Boltzmann equation in r2SCAN run on BaCdGaF7 (C2/c), temperature: 300 finished: r2SCAN BTE lattice thermal conductivity at 300 K, averaged over x, y and z = 0.85 W/mK, smallest eigenvalue of the κ_L tensor at 300 K (r2SCAN-BTE) = 0.75 W/mK, ratio of maximum to minimum directional lattice thermal conductivity at 300 K from the Boltzmann transport equation with the r2SCAN functional = 1.21, average frequency-normalised phonon broadening at 300 K at the r2SCAN level = 7.1 %, proportion of the phonon thermal conductivity due to interband tunnelling at 300 K in r2SCAN = 56 %
Boltzmann equation in r2SCAN run on YAgTe2 (P3m1), temperature: 300 finished: r2SCAN BTE lattice thermal conductivity at 300 K, averaged over x, y and z = 0.96 W/mK, smallest eigenvalue of the κ_L tensor at 300 K (r2SCAN-BTE) = 0.70 W/mK, ratio of maximum to minimum directional lattice thermal conductivity at 300 K from the Boltzmann transport equation with the r2SCAN functional = 1.56, mean relative spectral width of the phonon modes at 300 K from Boltzmann transport theory at the r²SCAN level = 6.05 %, fraction of the phonon thermal conductivity carried by interband tunneling at 300 K (r2SCAN BTE) = 12.02 %
Boltzmann equation in r2SCAN run on Ba4Mn2O7 (Cmce), temperature: 300 (remark: without scattering by spins) finished: r2SCAN BTE lattice thermal conductivity at 300 K, averaged over x, y and z = 5.36 W/mK, smallest eigenvalue of the κ_L tensor at 300 K (r2SCAN-BTE) = 4.55 W/mK, ratio of maximum to minimum directional lattice thermal conductivity at 300 K from the Boltzmann transport equation with the r2SCAN functional = 1.27
Boltzmann equation in r2SCAN run on MgZn4S5 (I-4), temperature: 300 finished: r2SCAN BTE lattice thermal conductivity at 300 K, averaged over x, y and z = 20.06 W/mK, minimum over directions of the r2SCAN lattice thermal conductivity (LTC) at 300 K = 19.56 W/mK, r2SCAN anisotropy ratio (max/min) of the lattice thermal conductivity κ_L at 300 K = 1.04, average frequency-normalised phonon broadening at 300 K at the r2SCAN level = 1.5 %, fraction of the phonon thermal conductivity carried by interband tunneling at 300 K (r2SCAN BTE) = 0.82 %
Boltzmann equation in r2SCAN run on CsMgH3 (R-3m), temperature: 300 finished: r2SCAN BTE lattice thermal conductivity at 300 K, averaged over x, y and z = 4.64 W/mK, minimum over directions of the r2SCAN lattice thermal conductivity (LTC) at 300 K = 4.58 W/mK, r2SCAN anisotropy ratio (max/min) of the lattice thermal conductivity κ_L at 300 K = 1, average frequency-normalised phonon broadening at 300 K at the r2SCAN level = 3.0 %, fraction of the phonon thermal conductivity carried by interband tunneling at 300 K (r2SCAN BTE) = 4.00 %
Boltzmann equation in r2SCAN+rVV10 run on RaBa2SrCe3ThAs8 (C2/m), temperature: 300 finished: r2SCAN BTE lattice thermal conductivity at 300 K, averaged over x, y and z = 4.39 W/mK, smallest eigenvalue of the κ_L tensor at 300 K (r2SCAN-BTE) = 4.07 W/mK, ratio of maximum to minimum directional lattice thermal conductivity at 300 K from the Boltzmann transport equation with the r2SCAN functional = 1.19, mean relative spectral width of the phonon modes at 300 K from Boltzmann transport theory at the r²SCAN level = 0.72 %, fraction of the phonon thermal conductivity carried by interband tunneling at 300 K (r2SCAN BTE) = 3.27 %
Boltzmann equation in r2SCAN run on trisilicon tetranitride (Si3N4) (P2/m), temperature: 300 finished: r2SCAN BTE lattice thermal conductivity at 300 K, averaged over x, y and z = 171.20 W/mK, minimum over directions of the r2SCAN lattice thermal conductivity (LTC) at 300 K = 99.9 W/mK, r2SCAN anisotropy ratio (max/min) of the lattice thermal conductivity κ_L at 300 K = 2.7, average frequency-normalised phonon broadening at 300 K at the r2SCAN level = 0.2 %, fraction of the phonon thermal conductivity carried by interband tunneling at 300 K (r2SCAN BTE) = 0.09 %; vs observed: Si3N4 (phase not stated): thermal conductivity = 30 W/(m K) (bulk material)
Boltzmann equation in r2SCAN run on BaLa2Th(BO3)4 (P-1), temperature: 300 finished: r2SCAN BTE lattice thermal conductivity at 300 K, averaged over x, y and z = 1.10 W/mK, smallest eigenvalue of the κ_L tensor at 300 K (r2SCAN-BTE) = 0.88 W/mK, ratio of maximum to minimum directional lattice thermal conductivity at 300 K from the Boltzmann transport equation with the r2SCAN functional = 1.41, average frequency-normalised phonon broadening at 300 K at the r2SCAN level = 4.7 %, fraction of the phonon thermal conductivity carried by interband tunneling at 300 K (r2SCAN BTE) = 42.01 %